{"compound": "full-Heusler FeCo2Si", "method": "MACE-MPA-0 (a learned potential that was trained on PBE), at its own relaxed structure and not DFT's", "unit cell volume [Å³]": 177.0, "number of formula units Z": 4}
{"compound": "ZrAu2Al", "space_group": "P63/mmc", "method": "PBEsol", "cell volume [Å³]": 144.8, "number of formula units Z": 2}
{"compound": "ThCu2K2Se4", "space_group": "C2/m", "method": "r2SCAN+rVV10", "conventional cell volume (Z = 2) [Å³]": 454.9}
{"compound": "ZnCu3Te4", "space_group": "I-42m", "method": "r2SCAN", "conventional cell volume [Å³]": 411.8, "number of formula units Z": 2}
{"compound": "SnMg3O", "space_group": "Pm-3m", "method": "PBEsol", "unit cell volume [Å³]": 81.91, "number of formula units Z": 1, "volume per atom [Å³]": 16.38}
{"compound": "Mn5LaSr4O15", "space_group": "P-1", "method": "r2SCAN+U", "unit-cell volume (Z = 1) [Å³]": 280.0, "volume per atom [Å³]": 11.20}
{"compound": "Li3Au3In2", "space_group": "R3m", "method": "r2SCAN", "cell volume (hexagonal axes) [Å³]": 417.6, "number of formula units Z": 3}
{"compound": "GaKGeS4", "space_group": "I-4", "method": "PET-OMAD-S+D3(BJ) (machine-learned potential)", "unit-cell volume (Z = 2) [Å³]": 333.3}
{"compound": "InAgO", "space_group": "Cmme", "method": "PBEsol", "cell volume V [Å³]": 214.2, "number of atoms in the cell": 12, "volume per atom [Å³]": 17.85}
{"compound": "LiBaSrOsO6", "space_group": "F-43m", "method": "r2SCAN", "cell volume V [Å³]": 506.4, "number of formula units Z": 4, "volume per atom [Å³]": 12.66}
{"compound": "SbAs2Se6", "space_group": "C2/c", "method": "r2SCAN+rVV10", "volume of the conventional unit cell (36 atoms) [Å³]": 911.5, "volume per atom [Å³]": 25.32}
{"compound": "WAlCl8", "space_group": "Cmcm", "method": "r2SCAN+U+rVV10", "unit cell volume (40 atoms) [Å³]": 1050}
{"compound": "Co7RuNi2", "space_group": "P3m1", "method": "SevenNet-l3i5 (machine-learned potential)", "conventional cell volume (10 atoms) [Å³]": 113.1}
{"compound": "YAg5Ba2Se5S", "space_group": "Cm", "method": "r2SCAN", "unit-cell volume (Z = 2) [Å³]": 712.8, "volume per atom [Å³]": 25.46}
{"compound": "AlPd3Ag5", "space_group": "Imm2", "method": "EAM (force field)", "volume of the conventional unit cell (18 atoms) [Å³]": 288.8}
{"compound": "MoW2Ta3", "space_group": "Cmmm", "method": "EAM (force field)", "unit cell volume [Å³]": 402.1, "number of atoms in the cell": 24, "volume per atom [Å³]": 16.75}
{"compound": "IrRhBaSi2", "space_group": "I-4m2", "method": "r2SCAN+rVV10+SOC", "unit cell volume [Å³]": 201.9, "number of formula units Z": 2}
{"compound": "Cr2FeO7", "space_group": "P1", "method": "r2SCAN+U", "cell volume V (Z = 1) [Å³]": 149.0}
{"compound": "TaAs2", "space_group": "P-1", "method": "r2SCAN", "cell volume [Å³]": 108.5, "number of atoms in the cell": 6, "volume per atom [Å³]": 18.08}
{"compound": "CaCSe3", "space_group": "R-3c", "method": "MACE-MPA-0 (machine-learned potential)", "remark": "doubtful: it relaxed to a cell whose proportions differ from the given one's by over 8%", "unit cell volume (hexagonal axes) [Å³]": 809.3, "number of formula units Z": 6}
{"compound": "ordered Ge0.625Si0.375", "space_group": "P3m1", "method": "PBEsol", "cell volume V (8 atoms) [Å³]": 174.2, "volume per atom [Å³]": 21.78}
{"compound": "SnCdBr4", "space_group": "C2/m", "method": "rev-vdW-DF2", "unit-cell volume [Å³]": 380.2, "number of atoms in the cell": 12}
{"compound": "Sn2Pt3Ge2", "space_group": "C2/m", "method": "r2SCAN", "unit cell volume [Å³]": 279.6, "number of formula units Z": 2}
{"compound": "Sn3Sb2Te6", "space_group": "R-3m", "method": "r2SCAN+rVV10", "volume of the unit cell (hexagonal axes) [Å³]": 1078, "number of formula units Z": 3, "volume per atom [Å³]": 32.66}
{"compound": "PdCr3N", "space_group": "Pm-3m", "method": "MACE-MPA-0 (machine-learned potential)", "unit cell volume [Å³]": 56.55, "number of formula units Z": 1, "volume per atom [Å³]": 11.31}
{"compound": "MoW6", "space_group": "C2/m", "method": "GFN1-xTB (tight binding)", "unit cell volume [Å³]": 241.5, "number of formula units Z": 2}
{"compound": "CuAl", "space_group": "R-3m", "method": "PET-OMat-S (machine-learned potential)", "conventional cell volume (hexagonal axes, Z = 3) [Å³]": 81.68}
{"compound": "CdGeAs2", "space_group": "Aem2", "method": "r2SCAN", "cell volume [Å³]": 816.5, "number of atoms in the cell": 32}
{"compound": "Li3La2Ni2", "space_group": "Cmmm", "method": "r2SCAN", "unit cell volume (Z = 2) [Å³]": 329.1}
{"compound": "NiPt", "space_group": "R-3m", "method": "r2SCAN+rVV10", "volume of the unit cell (hexagonal axes) [Å³]": 79.31, "number of formula units Z": 3, "volume per atom [Å³]": 13.22}
{"compound": "ZnLiPSe4", "space_group": "I-4", "method": "PET-MAD-S 1.6 (machine-learned potential)", "volume of the unit cell [Å³]": 349.3, "number of atoms in the cell": 14}
{"compound": "InAlO3", "space_group": "R32", "method": "PBE", "cell volume V (hexagonal axes, 30 atoms) [Å³]": 327.3, "volume per atom [Å³]": 10.91}